{"compound": "Sr2IrPd3Ge4", "space_group": "P-4m2", "system": "193Ir Mössbauer spectrum", "method": "r2SCAN", "isomer shift against Ir metal (Ir) [mm/s]": -0.11}
{"compound": "orthorhombic Ti3Ir2Cu", "space_group": "Cmmm", "system": "193Ir Mössbauer spectrum", "method": "r2SCAN", "isomer shift against Ir metal (Ir) [mm/s]": 1.66}
{"compound": "hexagonal Y3Mg3RhIr2", "space_group": "P-62m", "system": "193Ir Mössbauer spectrum", "method": "r2SCAN", "isomer shift against Ir metal (Ir) [mm/s]": 2.24}
{"compound": "monoclinic BaFe2IrO6(O2)", "space_group": "C2/m", "system": "193Ir Mössbauer spectrum", "method": "r2SCAN", "isomer shift against Ir metal (Ir) [mm/s]": 0.56}
{"compound": "Rh4Ir2Pt3", "space_group": "C2/m", "system": "193Ir Mössbauer spectrum", "method": "r2SCAN", "isomer shift against Ir metal (Ir) [mm/s]": 0.07}
{"compound": "monoclinic Sr2IrTaO6", "space_group": "C2/m", "system": "193Ir Mössbauer spectrum", "method": "r2SCAN", "isomer shift against Ir metal (Ir) [mm/s]": -2.13}
{"compound": "tetragonal Y2Ni3IrAs4", "space_group": "P-4m2", "system": "193Ir Mössbauer spectrum", "method": "r2SCAN", "isomer shift against Ir metal (Ir) [mm/s]": -0.71}
{"compound": "cubic MgHfCoIr", "space_group": "F-43m", "system": "193Ir Mössbauer spectrum", "method": "r2SCAN", "isomer shift against Ir metal (Ir) [mm/s]": 1.51}